Q: What does r2SCAN + spin-orbit coupling give for cubic Ne in No. 225?
A: The spin-orbit splitting energy Δ$_0$ of the valence band is 0.11 eV, the spin splitting of the valence band is 0.00 meV, the linear spin-splitting coefficient for holes is 0.00 eV Å, the conduction-band spin splitting Δ$_c$ is 0.00 meV and the conduction-band spin-splitting coefficient α is 0.00 eV Å.

Q: What does r2SCAN + spin-orbit coupling give for cubic BeCoFeV in No. 216?
A: The spin-orbit splitting energy Δ$_0$ of the valence band is 0.051 eV, the spin splitting of the valence band is 0.00 meV and the conduction-band spin splitting Δ$_c$ is 0.00 meV.